Calculated properties

| Formula | Space group | Functional | Remark | Result |
|---|---|---|---|---|
| β-cristobalite SiO2 | I-42d | PBEsol | - | unit cell volume 181.6 Å³; number of atoms in the cell 12; volume per atom 15.13 Å³ |
| Ti₃Co₂PdSi₃ | Amm2 | BLYP | - | cell volume (Z = 2) 255.1 Å³; volume per atom 14.17 Å³ |
| α-boric oxide | - | r²SCAN | - | cell volume V (15 atoms) 137.1 Å³ |
| NaYSeTe | I2₁2₁2₁ | PBEsol | doubtful: it relaxed to a cell whose proportions differ from the given one's by over 8% | cell volume (Z = 4) 501.5 Å³; volume per atom 31.35 Å³ |
| KFeVS₃ | P2₁/m | r²SCAN | - | unit cell volume 250.0 Å³; number of atoms in the cell 12 |
| FeIr₃ | P6₃/mmc | r²SCAN | - | cell volume V 110.1 Å³; number of atoms in the cell 8 |
| Cu₄OS | P4̄3m | MACE-MPA-0 (machine-learned potential) | - | unit cell volume 99.12 Å³; number of atoms in the cell 6; volume per atom 16.52 Å³ |
| Li2BrCl | P4/mmm | RPBE+D3 | - | volume of the unit cell 76.22 Å³; number of formula units Z 1; volume per atom 19.06 Å³ |
| LiEuRh | Pnma | PBE+U | - | conventional cell volume 507.4 Å³; number of atoms in the cell 24 |
| Ga₂AlPAs₂ | I4̄m2 | GFN1-xTB (tight binding) | - | cell volume V 272.0 Å³; number of formula units Z 2 |
| C5H4N2O3Se2 | P-1 | HSE06+D3 | - | volume of the unit cell 387.2 Å³; number of atoms in the cell 32 |
| CeMg2Si2-type BaPd₂As₂ | - | rSCAN | - | volume of the conventional unit cell 111.9 Å³; number of atoms in the cell 5 |
| YFO (YFeO₃) | Pm3̄m | r²SCAN | doubtful | conventional cell volume (Z = 1) 54.36 Å³; volume per atom 10.87 Å³ |
| ZnPdAu6 | I4/mmm | PBEsol | - | unit cell volume 260.5 Å³; number of formula units Z 2 |
| hexagonal rhenium diboride | - | PBEsol, at 300 K with vibrations, on the crystal relaxed again in that | - | cell volume 54.36 Å³; number of atoms in the cell 6 |
| Ta₂RuAl | Immm | WC | - | volume of the conventional unit cell 126.3 Å³; number of formula units Z 2 |
| La5ScP6 | C2/m | PBEsol | - | conventional cell volume (24 atoms) 606.1 Å³ |
| Hf₂Ni₂SiGe₃ | Pm | PET-OMat-S (machine-learned potential) | - | volume of the unit cell 125.3 Å³; number of formula units Z 1 |
| CaP₅ | P2₁/m | r²SCAN | - | volume of the unit cell (Z = 2) 248.3 Å³ |
| Ba3CaZn2N2Sb2 | Pm | r²SCAN | - | cell volume V 272.6 Å³; number of atoms in the cell 10; volume per atom 27.26 Å³ |
| PdPtZn₂ | P4/mmm | r²SCAN | - | unit cell volume (Z = 1) 56.08 Å³ |
| VClF2 | P42/mnm | r²SCAN | - | unit cell volume 238.4 Å³; number of atoms in the cell 16 |
| FeBi₃O₇ | C222₁ | AM05 | not the ground state | unit cell volume (Z = 4) 606.7 Å³ |
| SrCaTi₂O₆ | Imm2 | PBE | - | volume of the conventional unit cell 240.0 Å³; number of formula units Z 2 |
| Nb2GaSb3 | P-4m2 | HSE06 | - | conventional cell volume 120.5 Å³; number of formula units Z 1 |
| Zn₃Se₂Te | Imm2 | SevenNet-l3i5+D3(BJ) (machine-learned potential) | - | volume of the unit cell (Z = 2) 293.5 Å³ |
| Ga₅InN₆ | Pmm2 | GFN1-xTB (tight binding) | - | cell volume (Z = 1) 162.1 Å³ |
| MnGe₄Te₂ | P3̄m1 | r²SCAN+rVV10 | - | volume of the conventional unit cell 179.5 Å³; number of formula units Z 1; volume per atom 25.64 Å³ |
| B2 CuTi | - | MACE-MPA-0 (machine-learned potential) | - | cell volume (Z = 1) 29.19 Å³ |
| Ca₃C₃Se | P1 | r²SCAN | - | unit cell volume (7 atoms) 127.2 Å³ |
| Cd₃S₂Se | Cmc2₁ | PET-OMAD-S (machine-learned potential) | - | cell volume (Z = 4) 619.8 Å³; volume per atom 25.83 Å³ |
| KSrCO₃F | P6̄m2 | PBEsol | - | unit cell volume (Z = 1) 110.8 Å³; volume per atom 15.83 Å³ |